First-principles data

1. orthorhombic K3Se2Te2V (Fmm2): r2SCAN+rVV10 electron density of states mass 1.3 m_e, effective density of conduction states at 300 K 3.6e+19 per cm³, distance to the next conduction band 0.10 eV, hole mass 0.77 m_e, hole density of states mass 0.87 m_e, effective density of valence states at 300 K 2e+19 per cm³
2. rhombohedral Al7Y3Zn2 (R-3m): DFT-r2SCAN permittivity at 633 nm (ε1) -4.6, permittivity at 633 nm (ε2) 32
3. Cu2MgSnS4 (I-42m), Cu vacancy, in the growth that favours it most: r2SCAN with HSE06 band edges formation energy with Fermi level in mid gap 0.64 eV
4. orthorhombic CaCoSi3 (Cmmm): DFT-r2SCAN colour CIELAB (L*) 67, colour CIELAB (a*) 3, colour CIELAB (b*) -7, colour CIELAB (C*) 8
5. monoclinic NbTe4Ti (P2/m): r2SCAN+rVV10 elastic constant (C46) 6.2 GPa
6. NdBrCl2 (P21/m): DFT-HSE06 (remark: 4f levels left out) theoretical band gap 5.0 eV
7. tetragonal LaPb2PtSi (I4mm), -2.4% uniaxial deformation along [110]: optB88-vdW volume 26 Å³ per atom
8. monoclinic CdLiTe2Tl (C2/m): DFT-HSE06 theoretical least direct gap 2.07 eV, theoretical band gap with spin-orbit coupling 1.74 eV, theoretical least direct gap with spin-orbit coupling 1.86 eV
9. triclinic HK2S4SbZn (P-1): DFT-r2SCAN hole mass (at 8° from [011]) 1.5 m_e, hole mass (at 6° from the normal to the bc plane) 3.5 m_e, hole mass (at 18° from [01−1]) 10 m_e
10. Ti2AlN (P63/mmc), +0.5% biaxial strain in the (0001) plane: DFT-r2SCAN (remark: without LO-TO splitting) highest zone-center phonon 594 cm⁻¹
11. tetragonal BaCuFTe (P4/nmm): r2SCAN+rVV10 formation energy -2.2 eV per atom
12. Tm2H4S (R-3m): DFT-r2SCAN field gradient Vzz (S) 1.48 ×10²¹ V/m², field gradient's asymmetry (S) 0.00, quadrupole coupling size (S) 2.49 MHz, highest NQR line (S) 1.24 MHz
13. cubic ordered Mg0.125Cd0.875Te (F-43m), H_i defect: r2SCAN+rVV10 with HSE06 band edges transition level above valence band (+1/-1) 1.06 eV, transition level below conduction band (+1/-1) 0.69 eV
14. trigonal Bi2CaO6 (P-31m): mBJ hole mass (harmonic mean over directions) 5.057 m_e
15. trigonal PdSeTe (P3m1): PBEsol+DMFT largest lasting moment of a d shell in the paramagnet 0.028 μB, largest instantaneous moment of a d shell 0.875 μB, mass enhancement of the quasiparticles 1.025
16. Laves phase U2Fe3Ge (P63/mmc): DFT-r2SCAN states at the Fermi level per eV per atom of its element (U 6d) 0.42, states at the Fermi level per eV per atom of its element (U 5f) 1.70, states at the Fermi level per eV per atom of its element (Fe 3d) 0.60, states at the Fermi level per eV per atom of its element (Ge 4s) 0.008, states at the Fermi level per eV per atom of its element (Ge 4p) 0.18
17. Ga2B4N3P3 (P3m1): DFT-HSE06 density of states within about 0.4 eV of the Fermi level 0.089 states/eV per atom
18. Pt(001) on HfSiO4(100) (zircon structure): r2SCAN+rVV10 (remark: this method failed a lab check: a work of adhesion's change between two substrates) work of separation 1.08 J/m², work of adhesion (at most twice the metal's surface energy) 1.08 J/m², contact angle 125 degrees
19. trigonal ordered MoSe1.5S0.5 (P3m1), conduction electrons: r2SCAN + spin-orbit coupling (remark: The undoped crystal's own electrons and holes change the coefficient by 10 μV/K or more up to 10¹⁹ per cm³ at 900 K, and the second set's often at heavier doping and lower temperature too. Those values hang on the gap, and on giving electrons and holes the same relaxation time. r2SCAN usually makes a gap too narrow. HSE06 gives these bands a gap of 1.19 eV) highest power factor over relaxation time (with a coefficient of at least 100 microvolt per K, 300 K) 15 ×10¹⁰ W/(m K² s)
20. Y6Cu5Zn (Cmmm): DFT-r2SCAN width of hyperbolic range 0.00 eV, mean interband ε2 from 800 to 2500 nm 32
21. Fm-3m Cu(100) on Pca21 ZrO2(110), fit 3: r2SCAN+rVV10 (remark: this method failed a lab check: work of separation) work of separation 1.52 J/m²
22. Ba2ZnSe3 (Pnma), (101) surface, ending in half a plane of Zn over 2 Se: r2SCAN+rVV10 outer atoms move out from slab middle (Zn) -0.58 Å
23. orthorhombic CuPtRuTa (Pmmm): MACE-MPA-0 (machine-learned potential) shear modulus (Hill average) 100.2 GPa, Young's modulus (Hill average) 266.8 GPa, Poisson's ratio (Hill average) 0.332, longitudinal speed of sound in a polycrystal 5.072 km/s, transverse speed of sound in a polycrystal 2.545 km/s, elastic Debye temperature 348.4 K
24. Hf3C2N (P-3m1), (01-12) surface: DFT-r2SCAN surface energy 1.8 J/m²
25. tetragonal AlAsPSb (P-4m2): DFT-PBEsol theoretical band gap 0.0 eV
26. rhombohedral Ga3Rh4Zn (R-3m): DFT-r2SCAN bulk modulus 211 GPa
27. trigonal B4C3ScZr4 (P-3m1): DFT-r2SCAN formation energy -0.9 eV per atom
28. rhombohedral In2Ir2Mg3 (R-3m): DFT-r2SCAN plasma frequency 4.89 eV, rms Fermi velocity 6.31 ×10⁵ m/s, resistivity times mean free path 14.6 ×10⁻¹⁶ Ω m², lowest plasma frequency 2.92 eV, highest plasma frequency 5.62 eV, resistivity times mean free path along best axis 11.7 ×10⁻¹⁶ Ω m²
29. tetragonal Co3In2Ta (P4/mmm): DFT-r2SCAN (remark: metallic, and in good metals electrons carry most of the heat) bulk over shear modulus 1.97, longitudinal sound speed 4.83 km/s, transverse sound speed 2.66 km/s, mean sound speed 2.96 km/s, Debye temperature 358 K, minimum lattice thermal conductivity 0.93 W/(m K)
30. monoclinic BaCaNi (P2_1/m), -2% uniaxial deformation along [100]: GAM lowest optical phonon at the zone centre (negative if imaginary) 54.36 cm⁻¹
31. orthorhombic In2O5Ti (Pnma), (100) facet, O-terminated, with In, O, O and InTi beneath: DFT-r2SCAN filled surface states above valence top 0.78 eV, tensile surface stress averaged over directions 1.4 N/m
32. amorphous Sb19Si18Te38.4Se24.6: a learned potential density 4.571 g/cm³, number density 28.488 atoms/nm³, mean coordination 2.682